Computed values

Task: estimate the r²SCAN+rVV10 with HSE06 band edges result for scandium on the neodymium site (Sc(Nd)) in Na3NdSc2Te6 (C2/m) (growth conditions most conducive to defect formation).
Answer: ΔH_f (E_F = E_VBM + E_g/2) -0.08 eV

Q: What does r²SCAN with HSE06 band edges give for an oxygen vacancy defect (Vac(O)) in CaAl2O(BO3)2 (R-3c) (6a site at x = 0, y = 0, z = 0.25, growth conditions giving the lowest defect formation energy) (remark: further charges may be stable)?
A: The ΔH_f (E_F = E_VBM + E_g/2) is 1.51 eV.

Q: What does r²SCAN with HSE06 band edges give for lanthanum on the calcium site (La(Ca)) in Ca3AlP3 (Pnma) (4c site (0.07, 0.25, 0.1), most favorable growth conditions for this defect)?
A: The ΔH_f (E_F = E_VBM + E_g/2) is -0.10 eV.

Q: What does r²SCAN with HSE06 band edges give for N on O's site in Ag2MgGeO4 (I-4) (in equilibrium with the phases into which the crystal would decompose)?
A: The ΔH_f (E_F = E_VBM + E_g/2) is 4.78 eV.

Q: What does r²SCAN with HSE06 band edges give for zirconium on the yttrium site (Zr(Y)) in Y2WO6 (P2_12_12_1) (4a site at x = 0.02, y = 0.1, z = 0.47, growth conditions giving the lowest defect formation energy) (remark: further charges may be stable)?
A: The ΔH_f (E_F = E_VBM + E_g/2) is -0.79 eV.

Task: estimate the r²SCAN+rVV10 with HSE06 band edges result for a substitutional Nd impurity at the Ge site in Ge2SeTe (R3m, no. 160) (Wyck. 3a, frac. coords. 0 0 0.17, most defect-favoring growth limit) (remark: further charges may be stable).
Answer: ΔH_f (E_F = E_VBM + E_g/2) 1.56 eV

Q: What does r²SCAN with HSE06 band edges give for interstitial nitrogen (N(i)) in cubic Zr3N4 (in equilibrium with the competing phases the host would decompose into) (remark: further charges may be stable)?
A: The ΔH_f (E_F = E_VBM + E_g/2) is 3.67 eV.

Task: estimate the r²SCAN with HSE06 band edges result for interstitial sulfur (S(i)) in CuAuIn2S4 (Fmm2) (growth conditions most conducive to defect formation).
Answer: ΔH_f (E_F = E_VBM + E_g/2) 1.62 eV

Task: estimate the r²SCAN with HSE06 band edges result for sodium on the zirconium site (Na(Zr)) in ferroelectric orthorhombic ZrO2 (growth conditions most conducive to defect formation) (remark: further charges may be stable).
Answer: ΔH_f (E_F = E_VBM + E_g/2) 0.44 eV

Task: estimate the r²SCAN with HSE06 band edges result for interstitial oxygen (O(i)) in monoclinic AlNbO4 (growth conditions most conducive to defect formation) (remark: further charges may be stable).
Answer: ΔH_f (E_F = E_VBM + E_g/2) 2.60 eV

Task: estimate the r²SCAN+rVV10 with HSE06 band edges result for sulfur on the nitrogen site (S(N)) in C22H12N4 (P-1) (2i site, fractional coordinates 0.39, 0.5, 0.82, in equilibrium with the competing phases the host would decompose into) (remark: further charges may be stable).
Answer: ΔH_f (E_F = E_VBM + E_g/2) 0.62 eV

Task: estimate the r²SCAN+rVV10 with HSE06 band edges result for carbon on the oxygen site (C(O)) in β-PbO (growth conditions most conducive to defect formation).
Answer: ΔH_f (E_F = E_VBM + E_g/2) 3.11 eV